With PBE+D4, we obtain for hexagonal Cs (P6$_{3}$/mmc) a volume of the unit cell of 237.2 Å³, a number of atoms in the cell of 2 and a volume per atom of 118.6 Å³.
With r²SCAN, we obtain for ZrTi5C4 (P3m1) a volume of the unit cell (10 atoms) of 128.6 Å³ and a volume per atom of 12.86 Å³.
Calculations on hexagonal tantalum vanadium silicide TaVSi (P$\bar{6}$2m) with PET-OMat-S (machine-learned potential) yield a volume of the unit cell of 132.8 Å³, a number of formula units Z of 3 and a volume per atom of 14.75 Å³.
With GGA-PBE, we obtain for monoclinic Cd$_{4}$P$_{6}$ICl (C2) a volume of the unit cell of 577.4 Å³ and a number of formula units Z of 2.
Calculations on monoclinic NaAgP$_{2}$S$_{6}$ (C2) with HSE06 yield a volume of the unit cell (Z = 2) of 482.0 Å³.
With PET-MAD-S 1.6 (machine-learned potential), we obtain for MoSiC2 (P-4m2) a volume of the unit cell (4 atoms) of 46.70 Å³ and a volume per atom of 11.68 Å³.
Calculations on orthorhombic magnesium zinc telluride MgZnTe$_{2}$ (Pmn2$_{1}$) with PW91 yield a volume of the unit cell (8 atoms) of 260.0 Å³.
With r²SCAN, we obtain for LuCu4Be (P-6m2) a volume of the unit cell of 81.54 Å³ and a number of formula units Z of 1.
Calculations on hexagonal NbAl$_{5}$ intermetallic (P6$_{3}$22) with optB88-vdW yield a volume of the unit cell of 200.7 Å³ and a number of formula units Z of 2.
Calculations on tetragonal barium iron osmium oxide Ba$_{3}$FeOsO$_{7}$ (I4mm) with r²SCAN+U yield a volume of the unit cell of 351.8 Å³ and a number of formula units Z of 2.
Calculations on tetragonal La$_{4}$Pt$_{2}$Bi intermetallic (I$\bar{4}$2d) with r²SCAN yield a volume of the unit cell of 863.2 Å³, a number of formula units Z of 4 and a volume per atom of 30.83 Å³.
With GGA-PBE, we obtain for NaZnP (P4/nmm) a volume of the unit cell (6 atoms) of 113.7 Å³.
With HSEsol, we obtain for monoclinic rubidium copper gold bromide Rb$_{2}$CuAuBr$_{6}$ (C2/m) a volume of the unit cell of 631.8 Å³, a number of formula units Z of 2 and a volume per atom of 31.59 Å³.
Calculations on CuAu-ordered InGaSb$_{2}$ with GGA-PBE yield a volume of the unit cell of 133.0 Å³ and a number of formula units Z of 1.
With r²SCAN, we obtain for tetragonal Sr$_{4}$AsBiO (I4mm) a volume of the unit cell of 418.9 Å³ and a number of atoms in the cell of 14.
Calculations on cubic TiNiZn$_{2}$ intermetallic (F$\bar{4}$3m) with r²SCAN yield a volume of the unit cell of 210.1 Å³ and a number of atoms in the cell of 16.
Calculations on Sc6AlGaN2 (Fm-3m) with optB88-vdW yield a volume of the unit cell of 675.3 Å³ and a number of formula units Z of 4.
With SevenNet-0 (machine-learned potential), we obtain for Nb3Rh (Pm-3n) a volume of the unit cell of 139.4 Å³ and a number of atoms in the cell of 8.
Calculations on tetragonal manganese gallium silicide MnGaSi (I4/mmm) with PET-OMat-S (machine-learned potential) yield a volume of the unit cell of 163.7 Å³ and a number of atoms in the cell of 12.
Calculations on Ba4In2N (Cmmm) with r²SCAN yield a volume of the unit cell of 488.6 Å³ and a number of atoms in the cell of 14.
Calculations on monoclinic Mo2NaO8Sc (C2/c, #15) with r²SCAN yield a volume of the unit cell of 751.2 Å³ and a number of atoms in the cell of 48.
Calculations on monoclinic Cd$_{4}$MgZn$_{3}$S$_{2}$Te$_{6}$ (Cm) with PET-OMat-S (machine-learned potential) yield a volume of the unit cell of 986.2 Å³, a number of atoms in the cell of 32 and a volume per atom of 30.82 Å³.
Calculations on orthorhombic lead aluminum zirconium oxide PbAl$_{2}$ZrO$_{6}$ (Imm2) with GGA-PBE yield a volume of the unit cell of 217.2 Å³, a number of atoms in the cell of 20 and a volume per atom of 10.86 Å³.
Calculations on YPo (Fm-3m) with PET-MAD-S 1.6 (machine-learned potential) yield a volume of the unit cell (Z = 4) of 253.4 Å³.
Calculations on thiospinel FeCr$_{2}$S$_{4}$ with LAK yield a volume of the unit cell of 1044 Å³, a number of formula units Z of 8 and a volume per atom of 18.64 Å³.
With PBE0, we obtain for orthorhombic Li$_{2}$BeOF$_{2}$ (Cmc2$_{1}$) a volume of the unit cell (24 atoms) of 213.6 Å³.
With GGA-PBEsol, we obtain for zinc-blende SnC (F-43m) a volume of the unit cell (8 atoms) of 127.6 Å³.
With GGA-PBEsol, we obtain for orthorhombic Pt$_{6}$Li$_{6}$Zn$_{2}$SnGe (Fmm2) a volume of the unit cell of 927.8 Å³, a number of atoms in the cell of 64 and a volume per atom of 14.50 Å³.
With r²SCAN+rVV10, we obtain for tetragonal cesium aluminum telluride CsAlTe$_{2}$ (I$\bar{4}$m2) a volume of the unit cell (8 atoms) of 288.0 Å³.
Calculations on D019 YAl$_{3}$ with r²SCAN yield a volume of the unit cell of 157.0 Å³ and a number of atoms in the cell of 8.
Calculations on cubic perovskite CsCaBr$_{3}$ with r²SCAN yield a volume of the unit cell of 186.4 Å³, a number of formula units Z of 1 and a volume per atom of 37.28 Å³.
With GGA-PBEsol, we obtain for half-Heusler YPtSb a volume of the unit cell (12 atoms) of 278.4 Å³.